Calculated properties

Crystal & Symmetry & Method & Result \\
\hline
monoclinic La$_5$Ge$_5$Si$_2$ & No. 12 & r2SCAN & volume of the conventional unit cell (Z = 2) 601.2 Å³ \\
CoO2 & I4/m & r²SCAN+rVV10 & volume of the conventional unit cell (Z = 8) 246.0 Å³ \\
orthorhombic CeRhSi$_2$ & No. 63 & r2SCAN & volume of the conventional unit cell (16 atoms) 296.3 Å³ \\
trigonal Cd$_2$Mg$_2$STe$_3$ & No. 156 & PET-MAD-S 1.6 (machine-learned potential) & volume of the conventional unit cell 252.7 Å³; number of formula units Z 1; volume per atom 31.58 Å³ \\
orthorhombic Na$_2$BaCuGaSi$_3$ & No. 31 & r2SCAN & volume of the conventional unit cell (Z = 2) 376.0 Å³; volume per atom 23.50 Å³ \\
hexagonal Zr$_2$CuP$_2$ & No. 194 & PET-MAD-S 1.6 (machine-learned potential) & volume of the conventional unit cell 165.7 Å³; number of formula units Z 2 \\
rhombohedral La$_2$SbP & No. 166 & r²SCAN+rVV10 & volume of the conventional unit cell (hexagonal axes) 372.5 Å³; number of atoms in the cell 12 \\
tetragonal NbTiN & No. 129 & PBEsol & volume of the conventional unit cell 76.28 Å³; number of atoms in the cell 6 \\
monoclinic Ge$_2$SO$_3$ & No. 4 & r2SCAN & volume of the conventional unit cell (Z = 2) 207.4 Å³ \\
Fe7Al3 & C2/m & r2SCAN & volume of the conventional unit cell (20 atoms) 246.2 Å³; volume per atom 12.31 Å³ \\
hexagonal Sc$_3$C$_2$Cl & No. 194 & r2SCAN & volume of the conventional unit cell 180.0 Å³; number of atoms in the cell 12 \\
orthorhombic Cu$_2$GeSTe$_2$ & No. 44 & r2SCAN & volume of the conventional unit cell 285.2 Å³; number of formula units Z 2; volume per atom 23.77 Å³ \\
SiGe & R3m & GFN1-xTB (tight binding) & volume of the conventional unit cell (hexagonal axes) 972.2 Å³; number of atoms in the cell 42 \\
trigonal ZnAl$_2$SnO$_6$ & No. 164 & vdW-DF2 & volume of the conventional unit cell (Z = 1) 121.8 Å³ \\
orthorhombic YRhGa & No. 62 & PBEsol & volume of the conventional unit cell 220.5 Å³; number of atoms in the cell 12 \\
orthorhombic Cs$_2$GeF$_2$Br$_3$Cl & No. 42 & PBEsol & volume of the conventional unit cell 1098 Å³; number of atoms in the cell 36 \\